{"compound": "InNi2Ta", "space_group": "P4/mmm, #123", "method": "r2SCAN meta-GGA", "quadrupole coupling size (Ta) [MHz]": 1037, "highest NQR line (Ta) [MHz]": 222, "field gradient Vzz (In) [×10²¹ V/m²]": -15.3, "field gradient's asymmetry (In)": 0.00, "quadrupole coupling size (In) [MHz]": 285, "highest NQR line (In) [MHz]": 47.5}
{"compound": "CaZnSnO4", "space_group": "Imma", "method": "r²SCAN shifted to the HSE06 gap", "onset of direct absorption at 1 per μm [eV]": 4.59, "computed onset above band gap [eV]": 1.23, "onset of direct absorption at 10 per μm [eV]": 5.23, "direct absorption at 589 nm [per μm]": 0.00, "efficiency of an ideal solar cell 0.5 μm thick by direct absorption [%]": 0.1}
{"compound": "Cu2LiP2Sm", "space_group": "P-3m1, #164", "method": "r2SCAN meta-GGA", "shear modulus [GPa]": 61.9, "Young's modulus [GPa]": 153, "Poisson ratio": 0.24, "density [g/cm³]": 6.24, "hydrostatic bulk modulus [GPa]": 94.6, "universal anisotropy index": 1.4}
{"compound": "PdSiP", "space_group": "C2/m", "method": "r2SCAN meta-GGA", "states at the Fermi level per eV per atom of its element (Pd 4d)": 0.054, "states at the Fermi level per eV per atom of its element (Si 3p)": 0.048, "states at the Fermi level per eV per atom of its element (P 3p)": 0.11}